RbBa2PtO4 [I4/mmm] by HSE06 hybrid DFT -> calculated band-gap energy 1.5 eV
Mg3FeSi2O8 [P21/c] by r2SCAN+U -> energy separation to the next valence band of the same spin 0.00 eV, separation of the valence-band edges of the two spin channels 0.76 eV